First-principles data

Ca3N2 (C2/m) | r2SCAN+rVV10 | magnetic moment per atom: 0.00 μ_B/atom
CsFeSbCl6 (C2) | r2SCAN+U+rVV10 | magnetic moment per atom: 0.44 μ_B/atom
Cd3Zn7Al4Se15 (P1) | r²SCAN | magnetic moment per atom: 0.00 μ_B/atom
Fr2MoOCl5 (I4mm) | r2SCAN+U+rVV10 | magnetic moment per atom: 0.00 μ_B/atom
LiUF4 (C2/c) | r2SCAN+U | magnetic moment per atom: 0.00 μ_B/atom
Ni4Rh4Zn (I4/mmm) | r²SCAN | magnetic moment per atom: 0.77 μ_B/atom
Cd2Sn2As3P (C2) | HSE | magnetic moment per atom: 0.00 μ_B/atom
YMn3Al3GaO12 (R-3), ↑↑↓ spin order | AM05 | magnetic moment per atom: 0.20 μ_B/atom
Li12La3As7 (P1) | r²SCAN | magnetic moment per atom: 0.00 μ_B/atom
K4Ti9O20 (C2) | r2SCAN+U | magnetic moment per atom: 0.00 μ_B/atom
V4FeZn (P4/mmm) | r²SCAN (remark: doubtful) | magnetic moment per atom: 0.04 μ_B/atom
Ni5MnTi2O12 (R3) | r2SCAN+U | magnetic moment per atom: 0.00 μ_B/atom
Pb2VO4 (I4/mmm), fixed Ba2VO4 cell | rMS-RPBEl | magnetic moment per atom: 0.14 μ_B/atom
Ca3BiI3 (P63/mmc) | r2SCAN+rVV10 | magnetic moment per atom: 0.00 μ_B/atom
Rb3Na (P63/mmc) | r2SCAN+rVV10 | magnetic moment per atom: 0.00 μ_B/atom
MgC (P42/mnm) | r2SCAN+rVV10 | magnetic moment per atom: 0.00 μ_B/atom